Simulation summary

compound & space group & system & method & remark & result & experimental value \\
\hline
rhombohedral Lu6MoO12 & - & under uniaxial strain of -1% in the [0001] direction & DFT-PBEsol & doubtful & hole effective mass m_h* harmonically averaged over directions 2.016 m0 & - \\
Mg2HgZn3Se6 & P3m1 & - & TASK & - & hole effective mass m_h* harmonically averaged over directions 0.486 m0 & - \\
Ag3AsS3 & R3c & - & DFT-r2SCAN & - & hole effective mass m_h* harmonically averaged over directions 0.549 m0 & - \\
CaAlGaTe4 & Ama2 & - & DFT-PBEsol & - & hole effective mass m_h* harmonically averaged over directions 0.426 m0; polycrystalline shear modulus in the Voigt-Reuss-Hill approximation 17.07 GPa; polycrystalline Young's modulus (Hill) 42.99 GPa; maximum zone-centre vibrational frequency of the computational cell 325.1 cm⁻¹; enthalpy of mixing ΔH_mix from the Cccm end members CaAl2Te4 and CaGa2Te4 1.069 meV atom⁻¹; VRH Poisson's ratio 0.259 & - \\
10H-silicon carbide & P3m1 & - & GLLB-SC & - & hole effective mass m_h* harmonically averaged over directions 0.623 m0 & SiC (4H, P63mc): hole mass 1 m_e (300 K) \\
LuInOSe2 & P4/nmm & - & PBEsol+U & doubtful & hole effective mass m_h* harmonically averaged over directions 0.861 m0 & - \\
SO3 & P21/c & +1% uniaxial strain along [001] & rev-vdW-DF2 & - & hole effective mass m_h* harmonically averaged over directions 3.723 m0; energy relative to the unstrained structure -0.110 meV atom⁻¹; σ (uniaxial, tension positive) 0.194 GPa & - \\
Ga2TeS & R3m & -3% uniaxial deformation along [1-100], cell otherwise fixed & rev-vdW-DF2 & doubtful & hole effective mass m_h* harmonically averaged over directions 0.275 m0 & - \\
C2H6N10O2 & P-1 & - & optB86b-vdW & doubtful & hole effective mass m_h* harmonically averaged over directions 5.928 m0 & - \\
hexagonal Al4SiC4 & - & biaxially strained by -3% in the (0001) plane, cell otherwise fixed & DFT-PBEsol & - & hole effective mass m_h* harmonically averaged over directions 1.051 m0; energy relative to the unstrained structure 34.79 meV atom⁻¹; average in-plane stress (σ_xx + σ_yy)/2 (tensile > 0) -16.92 GPa & - \\
GaAl4As4Sb & I-4m2 & - & DFT-r2SCAN & - & hole effective mass m_h* harmonically averaged over directions 0.236 m0 & - \\
Mg3PBr3 & Pm-3m & - & SCAN+rVV10 & - & hole effective mass m_h* harmonically averaged over directions 0.580 m0 & - \\
neptunium triiodide & P63/m & - & DFT-HSE06 & doubtful & hole effective mass m_h* harmonically averaged over directions 0.753 m0 & - \\
Be5MgS4Te2 & P3m1 & - & DFT (LDA) & - & hole effective mass m_h* harmonically averaged over directions 0.356 m0 & - \\
titanium(IV) nitride & C2/m & - & AM05 & doubtful: the gap is so narrow that the bands may be inverted & hole effective mass m_h* harmonically averaged over directions 0.494 m0 & - \\
Ba2SrIn2As2P2 & Cm & - & DFT-r2SCAN & - & hole effective mass m_h* harmonically averaged over directions 0.689 m0; maximum zone-centre vibrational frequency of the computational cell 298.4 cm⁻¹; enthalpy of mixing ΔH_mix from the C2/m end members Ba2SrIn2As4 and Ba2SrIn2P4 3.450 meV atom⁻¹ & - \\
C8H18N2O4 & C2/m & - & mTASK & doubtful & hole effective mass m_h* harmonically averaged over directions 4.216 m0 & - \\
MgZn3Hg2Te6 & C2 & +0.8% biaxial strain in the (001) plane & DFT-PBEsol & - & hole effective mass m_h* harmonically averaged over directions 0.137 m0; energy relative to the unstrained structure 0.593 meV atom⁻¹; average in-plane stress (σ_xx + σ_yy)/2 (tensile > 0) 0.390 GPa & - \\
BiSbTe2S & P2/m & - & r2SCAN+D4 & - & hole effective mass m_h* harmonically averaged over directions 0.159 m0 & - \\
K3GaP2O8 & C2/m & - & DFT (LDA) & - & hole effective mass m_h* harmonically averaged over directions 1.931 m0 & - \\
Lu3GaSiGe3O14 & C2/m & - & DFT-PBEsol & - & hole effective mass m_h* harmonically averaged over directions 1.611 m0; polycrystalline shear modulus in the Voigt-Reuss-Hill approximation 107.9 GPa; polycrystalline Young's modulus (Hill) 278.8 GPa; maximum zone-centre vibrational frequency of the computational cell 818.4 cm⁻¹; VRH Poisson's ratio 0.292; longitudinal wave velocity of the polycrystalline aggregate 6.833 km s⁻¹ & - \\
AuSnAs & R3m & - & DFT-PBEsol & - & hole effective mass m_h* harmonically averaged over directions 0.221 m0; polycrystalline shear modulus in the Voigt-Reuss-Hill approximation 17.54 GPa; polycrystalline Young's modulus (Hill) 46.98 GPa; C11 59.28 GPa; C12 18.65 GPa & - \\
GaIn3BAs5 & Cm & - & DFT-r2SCAN & doubtful: the gap is so narrow that the bands may be inverted & hole effective mass m_h* harmonically averaged over directions 0.047 m0 & - \\
alpha-magnesium sesquicarbide & - & biaxial ε_∥ = -2%, (001) plane & DFT-PBEsol & doubtful & hole effective mass m_h* harmonically averaged over directions 1.298 m0 & - \\
indium oxide & Cmc21 & biaxial ε_∥ = +1.5%, (001) plane & HSEsol & doubtful & hole effective mass m_h* harmonically averaged over directions 2.815 m0 & - \\
Na2ZnSnSe4 & I-42m & - & DFT-PBEsol & - & hole effective mass m_h* harmonically averaged over directions 0.588 m0 & - \\
CsRbZn2P2 & P-3m1 & - & DFT-PBEsol & - & hole effective mass m_h* harmonically averaged over directions 0.184 m0; polycrystalline shear modulus in the Voigt-Reuss-Hill approximation 26.89 GPa; polycrystalline Young's modulus (Hill) 65.70 GPa; C11 105.2 GPa; C12 30.02 GPa & - \\
B2S2O9 & C2 & - & rev-vdW-DF2 & doubtful & hole effective mass m_h* harmonically averaged over directions 2.816 m0 & - \\
HgZnSi2P4 & I-4 & - & HLE16 & - & hole effective mass m_h* harmonically averaged over directions 0.465 m0 & - \\
CsAuC2 & P42/mmc & - & DFT-PBEsol & - & hole effective mass m_h* harmonically averaged over directions 0.775 m0; C11 192.6 GPa; C12 2.73 GPa; C13 5.99 GPa; C33 13.90 GPa & - \\
P2Te5 & Fdd2 & - & DFT-PBEsol & - & hole effective mass m_h* harmonically averaged over directions 0.376 m0 & - \\